[r2SCAN+rVV10] tetragonal EuSnP (P4/nmm, tetragonal): stiffness coefficient c11 = 96.2 GPa, stiffness coefficient c12 = 47.1 GPa, stiffness coefficient c13 = 10.2 GPa, stiffness coefficient c33 = 157 GPa, stiffness coefficient c44 = 23.1 GPa, stiffness coefficient c66 = 60.3 GPa
[DFT-r2SCAN] ZrPd6Sb (P4/mmm): Zr 4d orbital occupancy per atom = 2.7, centroid of the occupied Zr 4d PDOS (E_F = 0) = -3.38 eV, Pd 4d orbital occupancy per atom = 9.3, centroid of the occupied Pd 4d PDOS (E_F = 0) = -3.23 eV, Sb 5s orbital occupancy per atom = 1.6, centroid of the occupied Sb 5s PDOS (E_F = 0) = -10.14 eV
[DFT-r2SCAN] monoclinic Sc6Ge2Se3S (C2/m, monoclinic): calculated energy band gap = 0.0 eV
[r2SCAN+rVV10] P-43m Cu3TaS4(110) on I-42m Cu2CdSnTe4(101): work per unit area to separate the interface into two free surfaces = 0.73 J m⁻², minimum interfacial distance = 2.43 Å, interface dipole potential = 0.24 eV
[DFT-r2SCAN] tetragonal YCu8Al4 (I4/mmm, tetragonal): spectral reflectance R(λ) at 450 nm = 49 %, spectral reflectance R(λ) at 550 nm = 57 %, spectral reflectance R(λ) at 633 nm = 66 %, spectral reflectance R(λ) at 650 nm = 68 %
[PBE0] GaN, +1% isotropic strain within the (10-10) plane: lowest zone-center optical phonon frequency (negative if imaginary) = 144.6 cm-1
[HSE06 + SOC] cubic ZnBe3Se4 (P-43m, cubic), electrons in the conduction band: Seebeck coefficient at 600 K and a carrier concentration of 1e+18 cm⁻³ = -576 uV/K, Seebeck coefficient at 600 K and a carrier concentration of 1e+19 cm⁻³ = -378 uV/K, Seebeck coefficient at 600 K and a carrier concentration of 1e+20 cm⁻³ = -189 uV/K, Seebeck coefficient at 600 K and a carrier concentration of 1e+21 cm⁻³ = -58 uV/K
[r2SCAN+rVV10 with HSE06 band edges] monoclinic Sr6SeS5 (C2/m, monoclinic), Sr-site vacancy, Wyckoff site 8j, x = 0.25, y = 0.33, z = 0.75, optimal growth conditions for forming the defect: defect formation energy ΔH_D,q (q = -2, E_F = E_V) = 4.80 eV
[DFT-r2SCAN] monoclinic Ba2Gd(BO3)2Cl (P21/m, monoclinic): abs(C_Q) for Cl = 2.78 MHz, maximum chlorine nuclear quadrupole resonance (NQR) frequency = 1.51 MHz
[DFT-r2SCAN] monoclinic Ce2UTaN4 (P2/m, monoclinic): calculated E_g (with SOC) = 0.00 eV
[a dielectric-dependent hybrid + SOC] β-Ga0.75Al1.25O3/β-In0.25Al0.75GaO3 heterojunction grown on β-Ga2O3(010) (remark: this method failed a lab check: barrier for holes): VBO (β-Ga0.75Al1.25O3 − β-In0.25Al0.75GaO3) = -0.0541 eV
[r2SCAN + SOC] orthorhombic In3GaO6 (Cmc21, orthorhombic), p-type transport (remark: The undoped crystal's own electrons and holes change the coefficient by 10 μV/K or more up to 10¹⁸ per cm³ at 900 K, and the second set's often at heavier doping and lower temperature too. Those values hang on the gap, and on giving electrons and holes the same relaxation time. r2SCAN usually makes a gap too narrow. HSE06 gives these bands a gap of 2.24 eV): (S²σ/τ)_max at T = 300 K = 15 ×10¹⁰ W/(m K² s), (S²σ/τ)_max at T = 600 K = 23 ×10¹⁰ W/(m K² s), (S²σ/τ)_max at T = 900 K = 32 ×10¹⁰ W/(m K² s)
[DFT-r2SCAN] Mg2Pd3In2 (R-3m): plasma frequency ω_p = 5.63 eV, rms electron group velocity at E_F = 8.42 ×10⁵ m/s, electrical resistivity times electron MFP = 13.9 ×10⁻¹⁶ Ω m², minimum plasma frequency = 3.61 eV, ω_p,max = 6.41 eV, product of bulk resistivity and mean free path (ρ_0λ) along the optimal axis = 11.2 ×10⁻¹⁶ Ω m²
[DFT-r2SCAN] orthorhombic Ti8CrGe2 (Immm, orthorhombic): Ge 4p orbital occupancy per atom = 3.4, centroid of the occupied Ge 4p PDOS (E_F = 0) = -3.34 eV
[DFT-r2SCAN] monoclinic La2Pd2Cu (C2/m, monoclinic): L* value = 74, color coordinate a* = 3, CIELAB b* = 2, chroma (C*_ab) = 4
[r2SCAN+rVV10] rhombohedral Zr2PTe2 (R-3m, rhombohedral): shear modulus = 30.1 GPa, Young's modulus = 73.8 GPa, lateral contraction ratio ν = 0.23, theoretical density = 6.19 g/cm^3, B = 39.6 GPa, A^U = 1.8
[DFT-r2SCAN] monoclinic MgSc6HfN8 (C2/m, monoclinic): unit cell dimension a = 10.06 Å, b = 4.475 Å, unit-cell edge length c = 9.011 Å
[DFT-r2SCAN] Sc2ZrIr3 (Cmmm): width of the hyperbolic region = 0.00 eV, mean imaginary dielectric constant ε₂ due to interband transitions at wavelengths of 800 to 2500 nm = 30
[r2SCAN+rVV10] trigonal Sr3TeS2 (P-3m1, trigonal), at T = 300 K: κ_L,a = 4.6 W m⁻¹ K⁻¹, κ_L along b = 4.6 W m⁻¹ K⁻¹, κ_ph ∥ c = 4.9 W m⁻¹ K⁻¹
[r2SCAN+rVV10] triclinic C19H14ClCuN3O (P-1, triclinic): abs(C_Q) for O = 6.98 MHz, maximum oxygen nuclear quadrupole resonance (NQR) frequency = 1.93 MHz, electric field gradient V_zz at Cl = 9.63 ×10²¹ V/m², asymmetry parameter of the electric field gradient at Cl = 0.91, abs(C_Q) for Cl = 19.0 MHz, maximum chlorine nuclear quadrupole resonance (NQR) frequency = 10.8 MHz
[r2SCAN+rVV10] tetragonal C10H6CdN12 (I41/amd, tetragonal): theoretical density = 2.00 g/cm^3
[DFT-PBEsol] Mn6CoNi3 (P4mm) (remark: doubtful): total magnetic moment per atom = 0.5 Bohr magnetons per atom
[r2SCAN with HSE06 band edges] largely disordered Au3Zr/a-Al2O3 gate stack (remark: a learned potential made the glass; doubtful): p-type Schottky barrier = 4.392 eV
[DFT-r2SCAN] triclinic Pt2Pd13 (P-1, triclinic), neutral Pd-site vacancy (site 6 of 7), 30-site supercell, μ_Pd at the Pd-rich limit: formation energy E_f = 1.2 eV